First-principles data

* Sc₈CP₃Te₄ [R3̄m, No. 166]: r²SCAN DOS at EF 0.41 per eV per atom
* Sr2Mn2OTe2F2 [I4/mmm]: HISS net magnetization 0.00 μB per atom
* InSnO₂F [P4mm, No. 99]: r²SCAN Kurtz–Perry effective second-harmonic generation coefficient dKP 5.50 pm/V, max. d_SHG (all polarizations parallel) 12.6 pm/V, nonlinear optical Miller delta δM 0.129 pm/V
* Mg₂InPN₄ [Pmn2₁, No. 31], N vacancy, 4b (0.21, 0.82, 0.1), μi set by the competing phases the host would decompose into: r2SCAN with HSE06 band edges ΔEf(q = +3) with the Fermi energy at the VBM -0.18 eV, ΔEf(q = +2) with the Fermi energy at the VBM 0.24 eV, ΔEf(q = +1) with the Fermi energy at the VBM 0.78 eV, ΔEf(q = 0) with the Fermi energy at the VBM 3.17 eV, ΔEf(q = -1) with the Fermi energy at the VBM 6.18 eV